Computed values

Crystal, Space group, Case, Theory, Result
Ca2MnO6Ta, P2_1/m, -, r2SCAN+U, Ca a-axis RMS displacement at 298 K 0.082 angstrom; u_rms(Ca) along b at 298 K 0.086 angstrom; root-mean-square displacement of calcium along the c axis at 298 K 0.080 angstrom; Mn a-axis RMS displacement at 298 K 0.065 angstrom; u_rms(Mn) along b at 298 K 0.060 angstrom; root-mean-square displacement of manganese along the c axis at 298 K 0.069 angstrom
Se3SnSr, Pnma, 600 K, r2SCAN+rVV10, ω at 50% κph accumulation (100 nm grains) 49 cm^-1; ω at 90% κph accumulation (100 nm grains) 125 cm^-1
OsSi2 (osmium disilicide), P4/mmm, -, r²SCAN, bulk modulus B0 206 GPa
C12F8N4S2, C2/m, -, rVV10, E_form -0.33 eV per atom
Cu6NiZn5, Immm, -, r²SCAN, mean Bader effective charge QB of Ni -0.18 e; mean Bader effective charge QB of Cu -0.12 e; mean Bader effective charge QB of Zn 0.18 e
BaMnGeS4, Fdd2, -, r2SCAN+rVV10, convex hull distance ΔE_hull 0.0 meV/atom; atomization energy per atom 4.44 eV per atom; crystallographic density Dx 3.63 g/cc
F2N2Zn, C2/m, under an applied pressure of 1 GPa, r2SCAN+D3(BJ), softest optical mode frequency at q = 0 (negative if unstable) 69.98 cm^-1
Pd2GaAl8, C2/m, -, r²SCAN, Vzz(Pd) -3.62 ×10²¹ V/m²; EFG asymmetry (Pd) 0.27; absolute value of eQV_zz/h at the palladium nucleus 57.8 MHz; Pd NQR frequency ν_NQR (highest line) 17.1 MHz; Vzz(Ga) -6.27 ×10²¹ V/m²; EFG asymmetry (Ga) 0.72
AlHfMn8Zr2, P3m1, -, r²SCAN, (ρλ)_max (worst transport axis) 64.1 ×10⁻¹⁶ Ω m²
P63/mmc Sc2O2S(0001) on Fd-3m Si(111), -, -, r2SCAN+rVV10 with HSE06 band edges, hole barrier from the film into the substrate -1.97 eV; electron barrier from the substrate into the film 0.156 eV
B4Fe2Mn, Immm, -, "r2SCAN, harmonic", highest lattice vibrational frequency from the r2SCAN meta-GGA 895 cm^-1; minimum r2SCAN phonon frequency at cell-doubling zone-boundary points (negative if imaginary) 124 cm^-1; high-to-low edge ratio of the lowest-lying vibrational band gap at the r2SCAN level (1 if no gap opens) 1.34; harmonic vibrational heat capacity per unit volume at 298 K calculated with r2SCAN 3.561 MJ/(m³·K)
MnS3Sr2, Pnma, 300 K, r²SCAN, wavenumber below which vibrational modes carry 50% of the heat current 51 cm^-1; wavenumber below which vibrational modes carry 90% of the heat current 123 cm^-1
CaGeIrZn, R3m, -, r²SCAN, density of states at the Fermi level with spin-orbit coupling 0.36 per eV per atom
CaCoO6Si2(110), C2/c, "terminated by O (out of SiO2), with SiO (out of SiO2) and O beneath", r2SCAN+U, unoccupied surface-state depth (Ec − Ess) 0.48 eV; mean in-plane tensile surface stress 2.3 N/m
C3N2V8, C2/m, -, r²SCAN, shear modulus G 126 GPa; Young modulus 322 GPa; Poisson's ratio ν 0.28; crystallographic density Dx 5.90 g/cc; K 239 GPa; universal anisotropy factor AU 0.37
CaO3Sr2, P-3m1, -, "r2SCAN with the gap of HSE06, with independent particles", "k (film, λ = 532 nm) 0.00; n (film, λ = 532 nm) 1.86"
Ge2Lu2Mg, P4/mbm, n-type carriers, HSE06 with spin–orbit coupling, absolute Seebeck coefficient S(T = 600 K) at doping level N = 1e+18 cm⁻³ 6 uV/K; absolute Seebeck coefficient S(T = 600 K) at doping level N = 1e+19 cm⁻³ 6 uV/K; absolute Seebeck coefficient S(T = 600 K) at doping level N = 1e+20 cm⁻³ 6 uV/K; absolute Seebeck coefficient S(T = 600 K) at doping level N = 1e+21 cm⁻³ 5 uV/K
CsVTe3, C2221, -, HSE, E_form -0.64 eV per atom
BaNi2P2Sr, P-3m1, -, r²SCAN, imaginary part of the interband dielectric function at 0.5 eV 8.6; imaginary part of the interband dielectric function at 0.75 eV 30; imaginary part of the interband dielectric function at 1 eV 15; imaginary part of the interband dielectric function at 1.25 eV 7.1; imaginary part of the interband dielectric function at 1.5 eV 7.6; imaginary part of the interband dielectric function at 2 eV 8.5
MnNi5RhTa, Pmmm, under uniaxial strain of -0.8% in the [010] direction, MS1, volume 11.9 Å3/atom
BaTe4Ti2, C2/m, "double counting: fixed, bands: r2scan, kelvin: 600", r2SCAN+DMFT at 600 K with a fixed double counting, "spectral weight on magnetic ions normalised to the total at the poorer edge of the DMFT energy gap, assigned 0 if there is no gap or a broad band sets it 0.00 %"
Ca2GeNi3, P6_3/mmc, -, r²SCAN, "number of 3d electrons per nickel atom in filled states 9.0; nickel 3d band centre (filled states only, Fermi level at zero) -1.58 eV; number of 4s electrons per germanium atom in filled states 1.6; germanium 4s band centre (filled states only, Fermi level at zero) -8.92 eV; number of 4p electrons per germanium atom in filled states 3.6; germanium 4p band centre (filled states only, Fermi level at zero) -3.13 eV"
CGaSc2Y, P4/mmm, -, GGA-PBEsol, E_form -0.63 eV per atom
Cl5RbTl4, Immm, -, r2SCAN+rVV10, me* along b 0.41 mₑ; electron effective mass along the a axis 0.46 mₑ; me*[001] 3.6 mₑ